{"formula": "CsLi₃Ba₄As₃(0001)", "sg": "P-6m2", "xc": "r2SCAN+rVV10", "work function [eV]": 2.01}
{"formula": "Ni₃ZnAlGe₅(121)", "sg": "Immm", "case": "spin-restricted", "xc": "DFT (r2SCAN)", "work function [eV]": 4.46}
{"formula": "CaMg6Y2", "sg": "P6/mmm", "case": "(10-10) surface, 15.6 Å film", "xc": "rVV10", "work function [eV]": 3.82}
{"formula": "CrCoNiCuH₄(112)", "sg": "I-4m2", "xc": "DFT (r2SCAN)", "work function [eV]": 4.71}
{"formula": "Ti2TaMn", "sg": "P4/mmm", "case": "(110) surface, 8.4 Å film", "xc": "optB88-vdW", "work function [eV]": 4.65}
{"formula": "HoCo2In", "sg": "Pmma", "case": "(100) surface, ending in HoCoIn over Co", "xc": "DFT (r2SCAN)", "work function [eV]": 3.76}
{"formula": "FeIr₂(001)", "sg": "Cmcm", "case": "FeIr₂-terminated, with FeIr₂ beneath", "xc": "DFT (r2SCAN)", "work function [eV]": 5.29}
{"formula": "Sc7O6N2", "sg": "P-1", "case": "(001) surface", "xc": "DFT (r2SCAN)", "work function [eV]": 2.40}